Computed values

Q: What does HSE06+SOC give for hole transport in Zn2CdTe3 in Cc, #9?
A: The maximum power factor per unit relaxation time (PF/τ) at room temperature is 5.8 ×10¹⁰ W/(m K² s), the maximum power factor per unit relaxation time (PF/τ) at 600 K is 16 ×10¹⁰ W/(m K² s) and the maximum power factor per unit relaxation time (PF/τ) at 900 K is 29 ×10¹⁰ W/(m K² s).

Q: What does r²SCAN+SOC give for electrons in Ba3Hf2TiO9 in P-3m1?
A: The maximum power factor per unit relaxation time (PF/τ) at room temperature is 24 ×10¹⁰ W/(m K² s), the maximum power factor per unit relaxation time (PF/τ) at 600 K is 54 ×10¹⁰ W/(m K² s) and the maximum power factor per unit relaxation time (PF/τ) at 900 K is 70 ×10¹⁰ W/(m K² s).

Task: estimate the HSE06+SOC result for hole transport in PdSe6Br2 in P-1, #2.
Answer: maximum power factor per unit relaxation time (PF/τ) at room temperature 5.7 ×10¹⁰ W/(m K² s), maximum power factor per unit relaxation time (PF/τ) at 600 K 15 ×10¹⁰ W/(m K² s) and maximum power factor per unit relaxation time (PF/τ) at 900 K 22 ×10¹⁰ W/(m K² s)

Q: What does r²SCAN+SOC give for electrons as charge carriers in Sn2Al2Sr3 in Immm, #71 (remark: The undoped crystal's own electrons and holes change the coefficient by 10 μV/K or more up to 10²¹ per cm³ at 300 K, up to 10²¹ at 600 K and up to 10²¹ at 900 K, and the second set's often at heavier doping and lower temperature too. Those values hang on the overlap, and on giving electrons and holes the same relaxation time. r2SCAN can close a real gap. HSE06 gives these bands no gap)?
A: The maximum power factor per unit relaxation time (PF/τ) at 600 K is 0.33 ×10¹⁰ W/(m K² s) and the maximum power factor per unit relaxation time (PF/τ) at 900 K is 1.0 ×10¹⁰ W/(m K² s).

Q: What does r²SCAN+SOC give for hole transport in aluminum vanadate in Cmcm, #63?
A: The maximum power factor per unit relaxation time (PF/τ) at room temperature is 8.0 ×10¹⁰ W/(m K² s), the maximum power factor per unit relaxation time (PF/τ) at 600 K is 21 ×10¹⁰ W/(m K² s) and the maximum power factor per unit relaxation time (PF/τ) at 900 K is 31 ×10¹⁰ W/(m K² s).

Task: estimate the r²SCAN+SOC result for electrons in CaB12H12 in C2/c.
Answer: maximum power factor per unit relaxation time (PF/τ) at room temperature 3.4 ×10¹⁰ W/(m K² s), maximum power factor per unit relaxation time (PF/τ) at 600 K 8.4 ×10¹⁰ W/(m K² s) and maximum power factor per unit relaxation time (PF/τ) at 900 K 13 ×10¹⁰ W/(m K² s)

Task: estimate the HSE06+SOC result for electrons as charge carriers in potassium lutetium sulfide in R-3m, #166.
Answer: maximum power factor per unit relaxation time (PF/τ) at room temperature 13 ×10¹⁰ W/(m K² s), maximum power factor per unit relaxation time (PF/τ) at 600 K 35 ×10¹⁰ W/(m K² s) and maximum power factor per unit relaxation time (PF/τ) at 900 K 63 ×10¹⁰ W/(m K² s)

Q: What does r²SCAN+SOC give for electrons as charge carriers in zinc sulfide in P63mc, #186?
A: The maximum power factor per unit relaxation time (PF/τ) at 600 K is 4.8 ×10¹⁰ W/(m K² s) and the maximum power factor per unit relaxation time (PF/τ) at 900 K is 8.2 ×10¹⁰ W/(m K² s).